DFT results

HgCd3Te4 (space group P3m1, trigonal) | Stillinger-Weber (force field) | unit cell volume 271.3 Å³ | number of formula units Z 1
TiAl2 (space group P6/mmm) | rSCAN | unit cell volume 47.68 Å³ | number of formula units Z 1 | volume per atom 15.89 Å³
AlTi2C2 (space group P-6m2, hexagonal) | r2SCAN | unit cell volume (Z = 3) 176.4 Å³
Cr2Mn2O7 (space group Fdd2) | PBE+U | unit-cell volume 1108 Å³ | number of atoms in the cell 88
Cs2NaCaF6 (space group Fm-3m) | r2SCAN | unit cell volume 736.4 Å³ | number of atoms in the cell 40
YCrO4 (space group I41/a) | PBE | volume of the unit cell (24 atoms) 288.1 Å³
MnVSb2 (space group P-3m1, trigonal) | r2SCAN | unit cell volume (Z = 1) 85.08 Å³
ZnAuSc2 (space group P4/mmm, tetragonal) | r2SCAN+rVV10 | unit cell volume 74.64 Å³ | number of formula units Z 1 | volume per atom 18.66 Å³
PdPtCo2 (space group Pmmm, orthorhombic) | EAM (force field) | unit cell volume 51.87 Å³ | number of atoms in the cell 4 | volume per atom 12.97 Å³
Li5PTe (space group P4/mmm, tetragonal) | r2SCAN | volume of the unit cell 121.4 Å³ | number of formula units Z 1
CoIr (space group R-3m, rhombohedral) | PBEsol | unit cell volume (hexagonal axes) 74.65 Å³ | number of formula units Z 3
SnPtMgEu (space group F-43m, cubic) | PBE | conventional cell volume 345.3 Å³ | number of formula units Z 4
UWB4 (space group Pbam) | r2SCAN | volume of the conventional unit cell (24 atoms) 253.9 Å³
In2MgSe2S2 (space group P1, triclinic) | LDA | cell volume V (Z = 1) 179.2 Å³
PtCoMn6 (space group P4/mmm, tetragonal) | r2SCAN | unit cell volume 107.7 Å³ | number of atoms in the cell 8
SnSrS3 (space group Pm-3m, cubic) | PBEsol | volume of the unit cell 123.3 Å³ | number of atoms in the cell 5 | volume per atom 24.66 Å³
spinel MnCr2S4 (space group Fd-3m) | OFR2 | volume of the conventional unit cell 992.3 Å³ | number of atoms in the cell 56
ZnCa3N2O (space group P4/mmm, tetragonal) | LDA | unit cell volume 101.6 Å³ | number of atoms in the cell 7 | volume per atom 14.52 Å³
SnNi5Mn2 (space group Pbam, orthorhombic) | r2SCAN | cell volume V (Z = 2) 199.4 Å³ | volume per atom 12.46 Å³
scheelite-type calcium selenate | r2SCAN | unit cell volume 297.1 Å³ | number of formula units Z 4
CuPSe (space group Pnma) | PBEsol | unit-cell volume 227.4 Å³ | number of atoms in the cell 12
InCs3F6 (space group Fm-3m, cubic) | r2SCAN+rVV10 | volume of the unit cell 897.6 Å³ | number of atoms in the cell 40
chalcopyrite TlCuSe2 | SevenNet-0 (machine-learned potential) | volume of the conventional unit cell (16 atoms) 425.4 Å³
AlPt14Pd (space group Amm2, orthorhombic) | r2SCAN | conventional cell volume (32 atoms) 485.8 Å³
Zn3Cd3SSe5 (space group P3m1, trigonal) | PBE | unit cell volume 311.7 Å³ | number of atoms in the cell 12 | volume per atom 25.97 Å³
TiAuAl (space group P-6m2) | r2SCAN | unit-cell volume (Z = 1) 49.49 Å³
ferberite (ferrous tungstate) | HSE06 | unit cell volume (Z = 2) 135.1 Å³ | volume per atom 11.26 Å³
AuAgCs2Cl6 (space group C2/m, monoclinic) | r2SCAN+rVV10 | unit cell volume 1152 Å³ | number of atoms in the cell 40
hexagonal-diamond germanium | PBEsol | unit cell volume 91.80 Å³ | number of atoms in the cell 4
CdPbS2 (space group P3m1, trigonal) | LDA | unit cell volume (4 atoms) 112.8 Å³
MnTcO3 (space group R3c) | HSE06 | unit cell volume (hexagonal axes) 328.5 Å³ | number of formula units Z 6 | volume per atom 10.95 Å³
Ga6Sr5 (space group Cmmm, orthorhombic) | r2SCAN | cell volume V (Z = 2) 654.7 Å³